First-principles data

SrGaAlSe4 in P4/nbm / r2SCAN+rVV10 / highest phonon frequency ω_max 419 cm-1 / maximum longitudinal phonon frequency at the Gamma point 419 cm-1 / DOS-weighted average phonon frequency ω_av 167 cm-1 / Debye temp. (from avg. phonon frequency) 321 K / largest phonon DOS gap 67 cm-1 / zero-point energy 31.1 meV atom⁻¹
Ca5Pt2In in I4/mcm / r2SCAN meta-GGA / EFG tensor eigenvalue V_zz for In 1.85 ×10²¹ V/m² / η of the EFG at In 0.00 / magnitude of C_Q(In) 34.6 MHz / highest nuclear quadrupole resonance frequency of indium 5.77 MHz
Sc3Ni2Si3 in Cmcm, (001) surface, ending in Sc over Ni / r2SCAN meta-GGA / work function 3.07 eV
FeCo2 in P4/mmm / r2SCAN meta-GGA / hyperbolic bandwidth 0.00 eV / avg. Im ε_inter for λ from 800 to 2500 nm 17
TaV3Ru6 in P21/m / r2SCAN meta-GGA / ΔH_f -0.29 eV/atom
MgSnSb in P21/m / r2SCAN+rVV10 / imaginary part of the interband dielectric function at 3 eV 23 / imaginary part of the interband dielectric function at 5 eV 7.4
SrVI4 in P2/m / PET-OMat-S+D3(BJ) (machine-learned potential) / lowest ω_opt(Γ) (< 0 if imaginary) 50.78 cm-1
ErPt3/GaSb(001) interface / r2SCAN meta-GGA / γ_int 0.34 J m⁻²
MgZr6N in P-1 / r2SCAN meta-GGA / ΔH_f -0.43 eV/atom
MoMn2Al in Fm-3m, neutral manganese on the molybdenum site (MnMo), 32-atom cell / PBEsol+DMFT / highest long-lived on-site d-electron moment in the paramagnetic (PM) phase 3.297 μ_B / largest instantaneous d-shell magnetic moment 3.527 μ_B
Cs3KAu2P2 in Pm / HSE06 hybrid DFT / directionally averaged hole effective mass (harmonic mean) 1.226 mₑ
Ca2AgNiN2 in Pmmm / r2SCAN meta-GGA / EFG tensor eigenvalue V_zz for Ni -3.09 ×10²¹ V/m² / η of the EFG at Ni 0.27 / magnitude of C_Q(Ni) 12.1 MHz / highest nuclear quadrupole resonance frequency of nickel 6.13 MHz